Computed values

Within r²SCAN, Y2Ni2Pd (space group Immm) is found to have a resistivity times mean free path along worst axis of 16.9 ×10⁻¹⁶ Ω m².

Within r²SCAN, Sc3O2Se2 (space group C2/m) is found to have a resistivity times mean free path along worst axis of 50.5 ×10⁻¹⁶ Ω m².

Ti2FeB2 (space group P4/mbm) was studied in r²SCAN, where its resistivity times mean free path along worst axis equals 36.9 ×10⁻¹⁶ Ω m².

Hf2CP (space group R-3m) was studied in r²SCAN, where its resistivity times mean free path along worst axis equals 26.7 ×10⁻¹⁶ Ω m².